DFT results

Q: What does PBEsol+DMFT give for A15 SnV$_3$?
A: The maximum long-time d-shell magnetic moment in the paramagnetic phase is 0.411 μ_B, the max. d-shell μ$_{inst}$ is 1.960 μ_B and the quasiparticle mass enhancement is 1.438.

Q: What does r2SCAN meta-GGA give for tetragonal GaSc$_2$Zr (P4/mmm, No. 123)?
A: The Zr quadrupolar coupling constant C$_Q$ (absolute value) is 17.8 MHz, the highest ν$_{NQR}$(Zr) is 5.34 MHz, the V$_{zz}$(Ga) is -3.70 ×10²¹ V/m², the asymmetry parameter η of the Ga EFG tensor is 0.00, the Ga quadrupolar coupling constant C$_Q$ (absolute value) is 15.3 MHz and the highest ν$_{NQR}$(Ga) is 7.65 MHz.

Q: What does r2SCAN meta-GGA give for cubic GaInZn (F-43m, No. 216)?
A: The Drude plasma frequency is 8.96 eV, the RMS Fermi velocity is 13.6 ×10⁵ m/s and the ρ·λ is 8.61 ×10⁻¹⁶ Ω m².

Q: What does r2SCAN+U give for the (110) surface plane of monoclinic Cr$_2$CuNiO$_8$ (C2/m, No. 12) (terminated by O over Cr and 3 O)?
A: The outward displacement of the outermost O atoms relative to the slab centre is -0.08 Å.

Task: estimate the r2SCAN+rVV10 with HSE06 band edges result for a film of hexagonal TaB$_2$(10-11) on hexagonal WSe$_2$(0001) (remark: this method failed a lab check: a barrier's change between two metals on one substrate).
Answer: n-SBH 0.46 eV and p-SBH 0.95 eV

Task: estimate the r2SCAN+rVV10 result for monoclinic GeTe$_2$Tl (P2$_1$/c, No. 14).
Answer: K$_0$ 19 GPa

Task: estimate the r2SCAN+rVV10 result for tetragonal OPSbSr$_4$ (I4mm, No. 107).
Answer: occupation n_5s per Sb atom 1.8, centroid of the occupied Sb 5s PDOS (E$_{VBM}$ = 0) -7.92 eV, occupation n_5p per Sb atom 5.0, centroid of the occupied Sb 5p PDOS (E$_{VBM}$ = 0) -1.04 eV, occupation n_3p per P atom 4.9 and centroid of the occupied P 3p PDOS (E$_{VBM}$ = 0) -0.99 eV

Q: What does HSE06 hybrid DFT give for cubic O$_6$ScSnSr$_2$ (Fm-3m, No. 225)?
A: The magnitude of the largest O magnetic moment within atomic spheres is 0.18 μ_B.

Q: What does r2SCAN+rVV10 give for triclinic C$_{18}$H$_{12}$CuIN$_6$S$_2$ (P-1, No. 2)?
A: The rigidity modulus is 4.8 GPa, the Young's modulus (Y) is 12.7 GPa, the transverse contraction ratio is 0.33, the mass density is 1.93 g cm⁻³, the B is 9.6 GPa and the universal elastic anisotropy index is 4.7.

Q: What does r2SCAN meta-GGA give for monoclinic C$_3$P$_3$Ti$_2$V$_4$ (C2/c, No. 15)?
A: The unscreened free-carrier plasma energy ħω_p is 2.64 eV, the minimum unscreened plasma energy over polarizations is 2.44 eV, the lowest plasmon excitation energy is 19.65 eV, the opaque-surface solar absorptance α$_{sol}$ is 45 %, the luminous transmittance of a 10 nm thick film is 27 % and the hyperbolic window width is 0.00 eV.

Task: estimate the r2SCAN meta-GGA result for orthorhombic Au$_4$Si (C222$_1$, No. 20).
Answer: formation energy -0.02 eV atom⁻¹

Q: What does r2SCAN shifted to the HSE06 gap give for tetragonal AlCuHg$_2$S$_4$ (I-4, No. 82)?
A: The static index of refraction (electronic only) is 2.68, the high-frequency dielectric constant is 7.16, the refractive index at 589 nm is 2.85, the Δn(λ → ∞) is 0.100, the Δn at 589 nm is 0.088 and the direct-transition absorption onset at α = 1 × 10⁴ cm⁻¹ is 1.36 eV.

Task: estimate the r2SCAN+rVV10 result for orthorhombic ZnPd(NH$_3$)$_4$(C$_2$O$_4$)$_2$·4H$_2$O (I222, No. 23).
Answer: mean atomic volume 9.0 Å^3/atom

Task: estimate the r2SCAN meta-GGA result for an isolated Si impurity in cubic AlCo$_2$Mn (Fm-3m, No. 225) (remark: it replaces Al).
Answer: solution enthalpy at the solid solubility limit -0.15 eV and volume change of the host lattice -2.3 Å³ per solute atom

Task: estimate the HSE06 + SOC result for CB electrons in rhombohedral As$_2$S$_2$Se (R-3m, No. 166).
Answer: maximum PF/τ at 300 K 17 ×10¹⁰ W/(m K² s), maximum PF/τ at 600 K 59 ×10¹⁰ W/(m K² s) and maximum PF/τ at 900 K 100 ×10¹⁰ W/(m K² s)

Task: estimate the r2SCAN+rVV10 and r2SCAN result for CaB2N2H10 (C2).
Answer: largest effective transverse piezoelectric coefficient of a clamped film 0.30 C/m² and energy-harvesting figure of merit FOM_max 2.3 GPa

Task: estimate the r2SCAN+rVV10 result for hexagonal La$_6$PtSb$_2$ (P-62m, No. 189).
Answer: average atomic basin volume of lanthanum from Bader analysis 27.9 Å3, average atomic basin volume of platinum from Bader analysis 33.8 Å3 and average atomic basin volume of antimony from Bader analysis 40.0 Å3

Task: estimate the r2SCAN meta-GGA result for Zr4AlC2S (P-6m2).
Answer: plasma frequency along the a axis 3.4 eV and c-axis plasma frequency 1.8 eV

Q: What does r2SCAN+U give for monoclinic CaCrO$_5$P (C2/c, No. 15)?
A: The √⟨u²⟩ per Cartesian component for Ca at 0 K is 0.053 Å, the √⟨u²⟩ per Cartesian component for Cr at 0 K is 0.037 Å, the √⟨u²⟩ per Cartesian component for P at 0 K is 0.038 Å and the √⟨u²⟩ per Cartesian component for O at 0 K is 0.055 Å.

Task: estimate the r2SCAN meta-GGA result for rhombohedral BiMg$_2$O$_6$Sb (R3, No. 146) (remark: signs depend on the cell's orientation).
Answer: d$_{33}$ (SHG) 3.94 pm/V, d$_{22}$ (SHG) -2.37 pm/V, d$_{31}$ (SHG) -0.87 pm/V and d$_{11}$ (SHG) 0.37 pm/V

Q: What does r2SCAN meta-GGA give for orthorhombic PtSn$_2$ (Pnnm, No. 58)?
A: The ε$_2$ at 0.5 eV excluding the intraband (Drude) term is 54, the ε$_2$ at 0.75 eV excluding the intraband (Drude) term is 31, the ε$_2$ at 1 eV excluding the intraband (Drude) term is 22, the ε$_2$ at 1.25 eV excluding the intraband (Drude) term is 16, the ε$_2$ at 1.5 eV excluding the intraband (Drude) term is 11 and the ε$_2$ at 2 eV excluding the intraband (Drude) term is 12.

Q: What does r2SCAN meta-GGA give for Ag16Hg7PdGe8S32 (P1)?
A: The VB1–VB2 splitting at the VBM is 0.04 eV, the smallest separation ΔE$_{min}$ to the next band for near-edge hole states is 0.02 eV and the abs(E$_v$↑ − E$_v$↓) is 0.00 eV.

Q: What does HSE06 hybrid DFT give for monoclinic C$_{26}$H$_{26}$F$_2$O$_2$Ti (C2, No. 5)?
A: The computed smallest direct gap is 3.83 eV and the computed electronic band gap E$_g$ with SOC included is 3.75 eV.

Task: estimate the HSEsol result for the neutral Cu$_{i}$ defect in trigonal SSe$_3$Zn$_4$ (P3m1, No. 156) (32-atom cell).
Answer: computed highest occupied to lowest unoccupied eigenvalue gap 0.000 eV